We ran r2SCAN on Ca2Cu3Zn2 [C2/m] and found that its R(450 nm) is 48 %, its R(550 nm) is 64 %, its R(633 nm) is 71 % and its R(650 nm) is 73 %. When Ag4Cu [C2/m] is calculated with r2SCAN, the R(450 nm) is 69 %, the R(550 nm) is 87 %, the R(633 nm) is 94 % and the R(650 nm) is 95 %. When Pt3La2P [Fmmm] is calculated with r2SCAN, the R(450 nm) is 45 %, the R(550 nm) is 45 %, the R(633 nm) is 53 % and the R(650 nm) is 53 %. When Ga2InAg6 [P-1] is calculated with r2SCAN, the R(450 nm) is 71 %, the R(550 nm) is 72 %, the R(633 nm) is 73 % and the R(650 nm) is 74 %. We ran r2SCAN on CaPd2In7 [I4/mmm] and found that its R(450 nm) is 70 %, its R(550 nm) is 74 %, its R(633 nm) is 71 % and its R(650 nm) is 72 %. When Ga5InMg7 [Imm2] is calculated with r2SCAN, the R(450 nm) is 83 %, the R(550 nm) is 83 %, the R(633 nm) is 84 % and the R(650 nm) is 85 %. We ran r2SCAN on TiVPtZn [F-43m] and found that its R(450 nm) is 57 %, its R(550 nm) is 60 %, its R(633 nm) is 61 % and its R(650 nm) is 60 %. We ran r2SCAN on Ti8Mo2Ir [C2/m] and found that its R(450 nm) is 53 %, its R(550 nm) is 55 %, its R(633 nm) is 56 % and its R(650 nm) is 56 %.